Computed values

| compound | space group | method | remark | result |
|---|---|---|---|---|
| Ba3CaSb2O9 | P-3m1 | DFT (r2SCAN) | - | conduction-band Fröhlich electron–phonon coupling constant 1.86; polaron binding energy for electrons 104 meV; electron effective mass including polaronic renormalisation 0.46 mₑ; hole Fröhlich coupling constant 4.68; binding energy of the hole polaron 273 meV; hole-polaron mass m_pol 7.7 mₑ |
| Sc-Pt-Ag compound Sc2PtAg | P4/mmm | vdW-DF-cx | doubtful: it includes the strain energy of another functional's geometry | ΔEf -0.81 eV/atom |
| TiWPtAl3 | Amm2 | PET-MAD-S 1.6 (machine-learned potential) | - | ΔEf -0.55 eV/atom |
| AuGaSn | P4/nmm | DFT (r2SCAN) | - | DOS at EF with SOC 0.36 per eV per atom |
| Zr7GeMo4O16(PO4)8 | P1 | hybrid DFT (HSE06) | - | calculated minimum vertical gap between the valence and conduction bands 4.82 eV; calculated band-gap energy (incl. SOC) 4.80 eV; mass per unit volume 3.36 g/cm3; ΔE vs. competing phases 11 meV per atom |
| sodium cobalt ruthenium chloride NaCoRuCl6 | C2 | hybrid DFT (HSE06) | - | size of the largest magnetic moment inside any cobalt atomic sphere 2.68 μ_B; size of the largest magnetic moment inside any ruthenium atomic sphere 0.74 μ_B |
| La4FeOS6 | Cm | DFT (r2SCAN) | - | rms atomic displacement of lanthanum per Cartesian direction at 0 K 0.039 Å; rms atomic displacement of iron per Cartesian direction at 0 K 0.049 Å; rms atomic displacement of oxygen per Cartesian direction at 0 K 0.059 Å; rms atomic displacement of sulfur per Cartesian direction at 0 K 0.055 Å |
| SrNi2Ge | P63/mmc | DFT (r2SCAN) | - | elastic constant C11 196 GPa; elastic constant C12 78.9 GPa; elastic constant C13 24.0 GPa; elastic constant C33 120 GPa; elastic constant C44 15.9 GPa |